First-principles data

compound	symmetry	system	theory	remark	strain perpendicular to the (001) plane [%]
VCrFe4Pt18	I4/mmm	-0.8% biaxial strain in the (001) plane	GGA-PBEsol	not the ground state	0.891
ordered Ga$_{0.8}$Al$_{0.2}$As	I-4	+1% biaxial strain in the (001) plane	r²SCAN	-	-0.880
YScSe	P4/nmm	-1.6% biaxial strain in the (001) plane	r²SCAN	-	0.928